## Eu₃Ge₅(101̄0) (space group P6̄2m)
r²SCAN results
remark: on the EuGe side of (10−10), with the saddle 0.09 eV below the gas
barrier to splitting gaseous NH3 in r2SCAN: 0.00 eV